{"formula": "CuSc5Se4", "sg": "I4/m", "xc": "Boltzmann equation in the hybrid HSE06", "fractional contribution of the wave-like channel to κ_ph at T = 300 K (BTE, HSE06 force constants) [%]": 2.59, "HSE06 mean relative line width of the phonon modes at 300 K from the Peierls-Boltzmann equation [%]": 0.77}
{"formula": "cubic Gd3GaO", "sg": "Pm-3m, cubic", "xc": "Boltzmann equation in the hybrid HSE06", "fractional contribution of the wave-like channel to κ_ph at T = 300 K (BTE, HSE06 force constants) [%]": 2.18, "HSE06 average phonon linewidth-to-frequency ratio at 300 K [%]": 1.5}